{"formula": "α-zinc(II) chloride", "xc": "DFT-r2SCAN", "conventional cell volume [Å³]": 303.2, "number of formula units Z": 4}
{"formula": "HfHgLaSb3", "sg": "P21/m", "xc": "DFT-PBEsol", "conventional cell volume [Å³]": 313.3, "number of atoms in the cell": 12}
{"formula": "CaBi2O4", "sg": "C2/m", "xc": "DFT (LDA)", "conventional cell volume [Å³]": 228.6, "number of formula units Z": 2}
{"formula": "defect chalcopyrite mercury indium selenide", "xc": "DFT-PBEsol", "conventional cell volume [Å³]": 395.6, "number of atoms in the cell": 14}
{"formula": "InGaSeTe", "sg": "R3m", "xc": "DFT (LDA)", "conventional cell volume (hexagonal axes) [Å³]": 337.6, "number of formula units Z": 3, "volume per atom [Å³]": 28.14}
{"formula": "O6PPdSr", "sg": "P312", "xc": "SevenNet-0 (machine-learned potential)", "conventional cell volume [Å³]": 115.7, "number of formula units Z": 1}
{"formula": "ordered ScIn0.5Ga0.5S3", "sg": "P-6m2", "xc": "DFT (LDA)", "conventional cell volume [Å³]": 210.6, "number of atoms in the cell": 10, "volume per atom [Å³]": 21.06}
{"formula": "Hg3Se2Te2Zn", "sg": "R3m", "xc": "DFT-HSE06", "conventional cell volume (hexagonal axes) [Å³]": 739.1, "number of formula units Z": 3}
{"formula": "NaPt2S3", "sg": "P-3m1", "xc": "optB86b-vdW", "conventional cell volume [Å³]": 242.4, "number of atoms in the cell": 12}
{"formula": "Fe7Ti2", "sg": "Fmmm", "xc": "DFT-r2SCAN", "remark": "doubtful", "conventional cell volume [Å³]": 464.1, "number of formula units Z": 4, "volume per atom [Å³]": 12.89}
{"formula": "Bi2KNaZn2", "sg": "P4mm", "xc": "DFT-r2SCAN", "conventional cell volume [Å³]": 173.7, "number of formula units Z": 1}
{"formula": "ZrPt8", "sg": "I4/mmm", "xc": "DFT-PBEsol", "conventional cell volume (Z = 2) [Å³]": 276.7}
{"formula": "ZnS2O7", "sg": "C2", "xc": "DFT-r2SCAN", "conventional cell volume [Å³]": 297.2, "number of atoms in the cell": 20}
{"formula": "Fe2Mg2Se5", "sg": "C2", "xc": "r2SCAN+rVV10", "conventional cell volume [Å³]": 904.0, "number of formula units Z": 4}
{"formula": "Ta3Nb", "sg": "Fm-3m", "xc": "AM05+SOC", "conventional cell volume [Å³]": 280.8, "number of formula units Z": 4, "volume per atom [Å³]": 17.55}
{"formula": "titanium(III) nitride (TiN)", "sg": "P-62m", "xc": "GFN1-xTB (tight binding)", "conventional cell volume (6 atoms) [Å³]": 58.75}
{"formula": "Y2Br2Cl", "sg": "C2/m", "xc": "HSE06+D3", "conventional cell volume [Å³]": 532.4, "number of atoms in the cell": 20, "volume per atom [Å³]": 26.62}
{"formula": "CdI2O2Pb2", "sg": "C2/m", "xc": "r2SCAN+rVV10", "conventional cell volume (Z = 2) [Å³]": 355.5, "volume per atom [Å³]": 25.39}
{"formula": "Hf2GeO6", "sg": "C2/c", "xc": "DFT-r2SCAN", "conventional cell volume (Z = 8) [Å³]": 766.1}
{"formula": "Al2InN4Sc", "sg": "Pmmm", "xc": "DFT-r2SCAN", "conventional cell volume [Å³]": 82.95, "number of formula units Z": 1}
{"formula": "NaO2Tl", "sg": "R-3m", "xc": "r2SCAN+rVV10", "conventional cell volume (hexagonal axes, Z = 3) [Å³]": 158.8}
{"formula": "HfO4Ti", "sg": "Cmmm", "xc": "MACE-MPA-0+D3(BJ) (machine-learned potential)", "conventional cell volume [Å³]": 138.3, "number of formula units Z": 2}
{"formula": "CoGaLa", "sg": "P4/nmm", "xc": "DFT-r2SCAN", "conventional cell volume (Z = 2) [Å³]": 130.0}
{"formula": "AlCu3Ga2Te6", "sg": "P31m", "xc": "DFT-r2SCAN", "conventional cell volume [Å³]": 331.0, "number of formula units Z": 1}